formula, space group, functional, ΔE_f [eV atom⁻¹]
C6KPtSb2, "P3m1, No. 156", DFT (r2SCAN), -0.17